Computed values

MnIO2 (R-3m); r2SCAN+U; manganese electric field gradient (V_zz): 3.67 ×10²¹ V/m²; Mn quadrupolar asymmetry parameter η_Q: 0.00; magnitude of C_Q(Mn): 29.3 MHz; highest pure quadrupole resonance frequency of manganese: 8.79 MHz; iodine electric field gradient (V_zz): 124 ×10²¹ V/m²; I quadrupolar asymmetry parameter η_Q: 0.00
RhLaC2 (P4_1); HSE06; average volume per atom: 15.0 Å3/atom